DFT results

Ge5SnN8 (space group Pm) / PET-OMat-S (machine-learned potential) / unit cell volume 187.6 Å³ / number of formula units Z 1 / volume per atom 13.40 Å³
CdZn3S3Te (space group P3m1) / DFT-PBEsol / unit cell volume 181.3 Å³ / number of atoms in the cell 8
ZnGaAlS4 (space group I-4) / DFT (r2SCAN) / unit cell volume 292.9 Å³ / number of atoms in the cell 14 / volume per atom 20.92 Å³
NaZn4P3 (space group C2/m) / MACE-MPA-0 (machine-learned potential) / cell volume V 304.6 Å³ / number of formula units Z 2
YbBO2(OH) (space group P21/c) / DFT (r2SCAN) / cell volume (Z = 4) 257.0 Å³ / volume per atom 10.71 Å³
SrCaNI (space group R-3m) / DFT-PBEsol / unit cell volume (hexagonal axes) 577.7 Å³ / number of atoms in the cell 24 / volume per atom 24.07 Å³
Zn3SbTe2 (space group Cmc21) / r2SCAN+rVV10 / unit cell volume 667.4 Å³ / number of formula units Z 4 / volume per atom 27.81 Å³
CrPt (space group P4/mmm) / DFT (LDA) (remark: not the ground state; doubtful) / volume of the conventional unit cell (2 atoms) 25.70 Å³